Computed values

Calculations on RuRe2O6 (P42/mnm) with r²SCAN yield a magnetic moment of 0.00 μB per formula unit.